## B19 WIr, (0 0 1)-oriented surface, t_film = 19.2 Å
r2SCAN+rVV10 results
density of states within about 0.2 eV of the Fermi level: 0.701 states/eV per atom

## trigonal AgB (space group P-3m1), keeping the PtB lattice
DFT-LDA results
density of states within about 0.2 eV of the Fermi level: 0.389 states/eV per atom
mean Fermi velocity: 6.798 10⁵ m/s

## hexagonal LaCu2Sn3 (space group P6/mmm)
DFT-LDA results
remark: doubtful
density of states within about 0.2 eV of the Fermi level: 0.402 states/eV per atom

## monoclinic LuIBr (space group P2_1/m)
vdW-DF-C09 results
density of states within about 0.2 eV of the Fermi level: 0.527 states/eV per atom

## tetragonal YTaGe (space group P4/nmm)
HISS+SOC results
density of states within about 0.2 eV of the Fermi level: 0.781 states/eV per atom

## TiPdGe (space group P63/mmc)
r2SCAN+D3(BJ)+SOC results
remark: doubtful
density of states within about 0.2 eV of the Fermi level: 0.732 states/eV per atom

## GeBi2Se2Te2 (space group R-3m)
r2SCAN+rVV10 results
density of states within about 0.2 eV of the Fermi level: 0.397 states/eV per atom

## trigonal CeAg3As2 (space group P-3m1), keeping the CeAg3Sb2 lattice
r2SCAN+SOC results
density of states within about 0.2 eV of the Fermi level: 1.150 states/eV per atom
largest spin moment on one atom: 0.964 μB
largest orbital moment on one atom, in size: 0.375 μB